Simulation summary

KSrUCl6 [P-31c] by r2SCAN+U → distance to the convex hull 55 meV per atom, crystal density 3.08 g/cm3
AgPd2O3 [P-3m1] by r²SCAN → distance to the convex hull 54 meV per atom, cohesive energy 3.70 eV atom⁻¹, crystal density 7.66 g/cm3
K3Ti2Cl9 [Cmc21] by r2SCAN+U+rVV10 → distance to the convex hull 10 meV per atom, crystal density 2.43 g/cm3; vs measured: K3Ti2Cl9 (phase not stated): density = 2.33 g/cm³
Cs3K2PuF9 [P-3m1] by r2SCAN+U → distance to the convex hull 39 meV per atom, crystal density 4.30 g/cm3
Mg(VO)2(PO4)2 [C2] by r2SCAN+U → distance to the convex hull 60 meV per atom, crystal density 3.12 g/cm3
NaYZrS4 [P2/m] by r²SCAN → distance to the convex hull 45 meV per atom, cohesive energy 5.19 eV atom⁻¹, crystal density 3.25 g/cm3
ScAm(BO3)2 [R-3] by r²SCAN → distance to the convex hull 23 meV per atom, cohesive energy 6.71 eV atom⁻¹, crystal density 5.87 g/cm3, formation energy E_f calculated with spin–orbit coupling (SOC) -3.142 eV atom⁻¹
CsCo2AsBr8 [R-3] by r2SCAN+U+rVV10 → distance to the convex hull 83 meV per atom, crystal density 4.40 g/cm3
LiAgCl2 [I-42d] by r²SCAN → distance to the convex hull 24 meV per atom, cohesive energy 3.09 eV atom⁻¹, crystal density 3.32 g/cm3
Sr2ScAlS5 [Cmc21] by r²SCAN → distance to the convex hull 12 meV per atom, cohesive energy 4.98 eV atom⁻¹, crystal density 3.28 g/cm3
SrCrO3 [P21/m] by r2SCAN+U → distance to the convex hull 36 meV per atom, crystal density 5.41 g/cm3
Rb4PaNp3O12 [C2/m] by r²SCAN → distance to the convex hull 43 meV per atom, cohesive energy 5.87 eV atom⁻¹, crystal density 7.47 g/cm3, formation energy E_f calculated with spin–orbit coupling (SOC) -3.077 eV atom⁻¹
K2Pd3Te4 [Fmmm] by r2SCAN+rVV10 → distance to the convex hull 7 meV per atom, cohesive energy 3.47 eV atom⁻¹, crystal density 5.75 g/cm3, formation energy E_f calculated with spin–orbit coupling (SOC) -0.667 eV atom⁻¹
Li3CeSc2Se6 [C2/m] by r²SCAN → distance to the convex hull 16 meV per atom, cohesive energy 4.51 eV atom⁻¹, crystal density 4.50 g/cm3
Rb2SnTe2 [Cmc21] by r2SCAN+rVV10 → distance to the convex hull 61 meV per atom, cohesive energy 2.91 eV atom⁻¹, crystal density 4.37 g/cm3, formation energy E_f calculated with spin–orbit coupling (SOC) -0.878 eV atom⁻¹
C14H19N3 [P21] by r2SCAN+rVV10 → distance to the convex hull 158 meV per atom, cohesive energy 4.68 eV atom⁻¹, crystal density 1.25 g/cm3
K2BaThO4 [P2/m] by r²SCAN → distance to the convex hull 28 meV per atom, cohesive energy 5.40 eV atom⁻¹, crystal density 5.43 g/cm3, formation energy E_f calculated with spin–orbit coupling (SOC) -2.772 eV atom⁻¹; vs measured: K2BaThO4 (disordered NaCl type, Fm-3m): density = 5.47 g/cm³ (X-ray density, X-ray diffraction)
RbKMoS4 [P21/m] by r2SCAN+rVV10 → distance to the convex hull 1 meV per atom, cohesive energy 3.99 eV atom⁻¹, crystal density 2.91 g/cm3
Ca2CeThN4 [P2/m] by r²SCAN → distance to the convex hull 12 meV per atom, cohesive energy 5.72 eV atom⁻¹, crystal density 6.48 g/cm3, formation energy E_f calculated with spin–orbit coupling (SOC) -1.574 eV atom⁻¹
KNaMnCl4 [P21/m] by r2SCAN+U+rVV10 → distance to the convex hull 79 meV per atom, crystal density 2.31 g/cm3
MgMn2V4O12 [C2] by r2SCAN+U → distance to the convex hull 87 meV per atom, crystal density 3.53 g/cm3
LiTlPuCl6 [P-31c] by r2SCAN+rVV10 → distance to the convex hull 24 meV per atom, cohesive energy 3.66 eV atom⁻¹, crystal density 4.22 g/cm3, formation energy E_f calculated with spin–orbit coupling (SOC) -1.923 eV atom⁻¹
Rb3ScNb2O8 [P-3m1] by r²SCAN → distance to the convex hull 18 meV per atom, cohesive energy 5.80 eV atom⁻¹, crystal density 4.14 g/cm3
V(SeO3)2 [P21/c] by r2SCAN+U → distance to the convex hull 0.0 meV per atom, crystal density 3.75 g/cm3
SrCeCuSe2S [Cmcm] by r2SCAN+rVV10 → distance to the convex hull 3 meV per atom, cohesive energy 4.99 eV atom⁻¹, crystal density 5.46 g/cm3
C10H10Br6CuN2 [P-1] by r2SCAN+rVV10 → distance to the convex hull 204 meV per atom, cohesive energy 4.37 eV atom⁻¹, crystal density 2.71 g/cm3
HgCo2Cl6 [C2/c] by r2SCAN+U+rVV10 → distance to the convex hull 74 meV per atom, crystal density 3.91 g/cm3, formation energy E_f calculated with spin–orbit coupling (SOC) -0.887 eV atom⁻¹
KNiFe(PO4)2 [P21/c] by r2SCAN+U → distance to the convex hull 0.0 meV per atom, crystal density 3.45 g/cm3
CuHfNS [R-3m] by r²SCAN → distance to the convex hull 58 meV per atom, cohesive energy 5.77 eV atom⁻¹, crystal density 8.54 g/cm3, formation energy E_f calculated with spin–orbit coupling (SOC) -1.269 eV atom⁻¹
NH4(HF)7F [P21/c] by r2SCAN+rVV10 → distance to the convex hull 1 meV per atom, cohesive energy 3.37 eV atom⁻¹, crystal density 1.76 g/cm3
FrP3O8 [P-3] by r²SCAN → distance to the convex hull 5 meV per atom, crystal density 4.32 g/cm3, formation energy E_f calculated with spin–orbit coupling (SOC) -2.237 eV atom⁻¹
Rb3KTl2Cl6 [C2/m] by r2SCAN+rVV10 → distance to the convex hull 17 meV per atom, cohesive energy 3.24 eV atom⁻¹, crystal density 3.81 g/cm3, formation energy E_f calculated with spin–orbit coupling (SOC) -1.880 eV atom⁻¹